Calculated properties

Q: What does r2SCAN+U give for monoclinic Co2LiO4 (P2/m)?
A: The cell volume V (Z = 1) is 64.96 Å³.

Task: estimate the BEEF-vdW result for orthorhombic BiGa2AsO8 (Cmmm).
Answer: cell volume V 268.7 Å³ and number of formula units Z 2

Q: What does r2SCAN+rVV10 give for monoclinic CeTl4Te4 (C2/m)?
A: The cell volume V is 638.5 Å³ and the number of formula units Z is 2.

Task: estimate the DFT (r2SCAN) result for CaIrAl5 (P4/mmm).
Answer: cell volume V (Z = 1) 127.2 Å³

Task: estimate the DFT (PBEsol) result for cubic In4ZrY (F-43m).
Answer: cell volume V 549.8 Å³ and number of atoms in the cell 24

Task: estimate the PET-OMat-S (machine-learned potential) result for hexagonal ZnHgK2As2 (P-6m2).
Answer: cell volume V (6 atoms) 179.2 Å³

Q: What does DFT (r2SCAN) give for Cs2Ti2Sb2O (C2/m)?
A: The cell volume V is 454.2 Å³ and the number of formula units Z is 2.

Q: What does PBE+D3(BJ) give for rock-salt indium(II) telluride?
A: The cell volume V is 236.1 Å³, the number of formula units Z is 4 and the volume per atom is 29.51 Å³.

Q: What does SevenNet-l3i5 (machine-learned potential) give for trigonal Co2RhNi (P3m1)?
A: The cell volume V (Z = 1) is 47.67 Å³ and the volume per atom is 11.92 Å³.

Task: estimate the BLYP result for tetragonal BiIn2P (P-4m2).
Answer: cell volume V (4 atoms) 142.1 Å³ and volume per atom 35.52 Å³

Task: estimate the r2SCAN+rVV10 result for Rb2PuBr4F2 (C2/m).
Answer: cell volume V 532.1 Å³ and number of formula units Z 2

Task: estimate the DFT (PBEsol) result for orthorhombic IrPtGeSi (Pmn21).
Answer: cell volume V 120.7 Å³ and number of atoms in the cell 8